Computed values

According to r²SCAN, PbZrO3 in I4/mcm, tetragonal (remark: has imaginary modes) has a most negative phonon frequency of -110 1/cm and a highest lattice vibrational frequency of 790 1/cm.